Calculated properties

TiNi3-type ThPd₃; r2SCAN; magnetic moment per formula unit 0.00 μB
GeNbS in No. 129; r2SCAN+rVV10; magnetic moment per formula unit 0.00 μB
Ti₂SeBr₄ in No. 44; r2SCAN+U+rVV10; magnetic moment per formula unit 0.00 μB
Y₂PdIn in No. 225; r2SCAN; magnetic moment per formula unit 0.00 μB
InF₃ in No. 74; r2SCAN; net moment 0.00 μB/formula unit
Cr₇V₃O₁₆ in No. 1; r2SCAN+U (remark: the magnetic order is undecided); net moment 7.00 μB/formula unit
Cs₂PuCl₄F₂ in No. 12; r2SCAN+U; total spin moment per formula unit 4.00 μB
Ti₄CoNi₅Sn₄ in No. 121; PBEsol; net moment 0.00 μB/formula unit
Cs₂KScF₆ in No. 225; HSE06; net magnetic moment 0.00 μB/formula unit
Fe₅Ga in No. 12; r2SCAN; magnetic moment per formula unit 12.56 μB
K₅Ni₂O₄F in No. 139; r2SCAN+U; magnetic moment 0.00 μB/formula unit
In₂Se₃ in No. 8; r2SCAN+rVV10; total spin moment per formula unit 0.00 μB
NaBaAs in No. 194; r2SCAN+rVV10; net moment 0.00 μB/formula unit
BaCa4 in R-3m; r2SCAN; net moment per formula unit 0.00 μB
LiCdZn in No. 156; r2SCAN; total magnetic moment 0.00 μB/formula unit
Li₂LaScCd₂Sb₄ in No. 164; PBEsol; total magnetization per formula unit 0.00 μ_B
orthorhombic CaF₂; r2SCAN; total magnetization 0.00 μB per formula unit
La₂FeAl₃ in No. 166; LDA (remark: another spin order may be lower); total magnetic moment 2.05 μB/formula unit
Sn₄O₇ in No. 10; r2SCAN; magnetic moment 0.00 μB per formula unit
Sc3RuC4 in Immm; PBEsol; net magnetic moment 0.00 μB/formula unit
Th2Au in I4/mcm; r2SCAN; net moment 0.00 μB/formula unit
LaCuBi2 in P4/nmm; r2SCAN+rVV10; total spin moment 0.00 μB/formula unit
NaLi₃V₄O₁₂ in No. 5; r2SCAN; total magnetization per formula unit 0.00 μ_B
Sc2OSe2 in C2/m; r2SCAN+rVV10; total spin moment 0.00 μB per formula unit